{"compound": "SnCdCu₂Se₂S₂", "space_group": "C2, #5", "system": "Al on the Sn site, at the allowed chemical potentials that minimize its formation energy", "method": "r2SCAN with HSE06 band edges", "defect formation energy of the 0 charge state for EF at the valence band edge [eV]": 1.02, "defect formation energy of the -1 charge state for EF at the valence band edge [eV]": 1.07}
{"compound": "Ga₅Pd₆Mg", "space_group": "Cmmm, #65", "method": "r²SCAN", "Vzz(Mg) [×10²¹ V/m²]": 0.12, "(Vxx − Vyy)/Vzz at the Mg site": 0.34, "magnitude of the Mg quadrupole coupling constant [MHz]": 0.564, "highest Mg NQR frequency [MHz]": 0.166}
{"compound": "Ga2AlCrO6", "space_group": "R3", "method": "r2SCAN+U shifted to the HSE06 gap", "lowest photon energy with direct absorption coefficient α_dir ≥ 1 μm⁻¹ [eV]": 5.44, "calculated offset of the absorption onset above the band gap [eV]": 0.37, "lowest photon energy with direct absorption coefficient α_dir ≥ 10 μm⁻¹ [eV]": 6.47, "absorption coefficient at 589 nm from direct transitions [per μm]": 0.00, "ideal PCE at 0.5 μm absorber thickness (direct transitions only) [%]": 0.0}
{"compound": "AuZn2Ga", "system": "(110) film, about 7 Å thick, with Hf for the outermost Au", "method": "HSE06", "D(E) averaged from about 0.2 eV below to about 0.2 eV above EF [states/eV per atom]": 0.400}
{"compound": "IrTiGe", "space_group": "P6̄m2, #187", "method": "r²SCAN", "logarithmic derivative of the magnetic moment with respect to volume": 1.74, "incompressibility K [GPa]": 202}
{"compound": "Co₄Mn", "space_group": "I4/m, #87", "method": "r²SCAN", "remark": "doubtful", "V/N [Å3/atom]": 11}
{"compound": "Al₂Mg₂BaN₄", "space_group": "Cm, #8", "method": "r²SCAN", "maximum polar LO phonon wavenumber [cm⁻¹]": 775}
{"compound": "Cu₃Sc₂", "space_group": "Fdd2, #43", "method": "r²SCAN", "ρλ product along the least favorable axis [×10⁻¹⁶ Ω m²]": 18.2}
{"compound": "ordered LaPt₂Sn₀.₅Si₁.₅", "space_group": "P4̄m2, #115", "method": "r²SCAN", "DOS(EF) [per eV per atom]": 0.54}
{"compound": "In₂Fe₃La₅", "space_group": "I2₁3, #199", "method": "r²SCAN", "Vzz(Fe) [×10²¹ V/m²]": -5.86, "(Vxx − Vyy)/Vzz at the Fe site": 0.40, "Vzz(In) [×10²¹ V/m²]": 7.10, "(Vxx − Vyy)/Vzz at the In site": 0.22, "magnitude of the In quadrupole coupling constant [MHz]": 132, "highest In NQR frequency [MHz]": 22.0}
{"compound": "ScAlB₂O₆", "space_group": "R3̄, #148", "method": "r²SCAN", "frequency of the highest phonon mode [cm⁻¹]": 1415, "highest zone-center longitudinal optical phonon frequency [cm⁻¹]": 1415, "DOS-weighted average phonon frequency ωav [cm⁻¹]": 575, "ΘD from the first moment of the phonon DOS [K]": 1104, "widest phononic band gap [cm⁻¹]": 282, "zero-point vibrational energy (ZPVE) [meV per atom]": 107.0}
{"compound": "RhMn₃Ti₂Zr₂", "space_group": "P4/mmm, #123", "system": "(4+4) SL", "method": "WC", "calculated energy band gap [eV]": 0.0}
{"compound": "Ga2GeO4", "space_group": "Ama2", "method": "r²SCAN", "maximum polar LO phonon wavenumber [cm⁻¹]": 916}
{"compound": "junction between KTaO₃ and YInO₃, pseudomorphic on YInO₃(001)", "method": "a dielectric-dependent hybrid with spin–orbit coupling", "valence band offset of the first layer with respect to the second layer [eV]": -0.137, "calculated band gap Eg of the first layer [eV]": 3.73, "calculated band gap Eg of the second layer [eV]": 4.80}
{"compound": "Co₂VTi₃", "space_group": "P4/mmm, #123", "method": "r²SCAN", "magnetic moment on the vanadium atom [μB]": 1.40, "magnetic moment on the cobalt atom [μB]": -1.29}
{"compound": "Ni2Zr3Ge4", "space_group": "C2/m", "method": "PBEsol", "remark": "without LO-TO splitting", "highest phonon wavenumber at q = 0 (without LO–TO splitting) [cm⁻¹]": 309}